First-principles data

Compound  Space group  Case  Functional  Longitudinal elastic wave velocity v_l [km/s]
PbGeTe2  R3m  temperature: 600, carriers: holes, doping: 19  derived from strained cells' stresses (r2SCAN+rVV10)  3.0